CsUO3Br (P21/m) / r2SCAN+rVV10 shifted to the HSE06 gap / onset of direct absorption at 1 per μm: 3.68 eV / computed onset above band gap: 0.07 eV / onset of direct absorption at 10 per μm: 3.90 eV / direct absorption at 589 nm: 0.00 per μm / efficiency of an ideal solar cell 0.5 μm thick by direct absorption: 0.6 %
LaYSe3 (Pnma), at 600 K / r2SCAN+rVV10 / cubic forces at classical thermal displacements percent of harmonic: 23 / four phonon percent of heat carrying phonons scattering: 11 / tunnelling percent of conductivity: 23
D0a AlCu3 / r²SCAN / mean on site force constant (Cu): 110 N/m / mean on site force constant (Al): 124 N/m
BaHfLi2S4 (I-42m, tetragonal) / r²SCAN / energy above hull: 71 meV/atom / cohesive energy: 4.77 eV/atom / density: 3.95 g/cm³ / formation energy with spin-orbit coupling: -1.847 eV/atom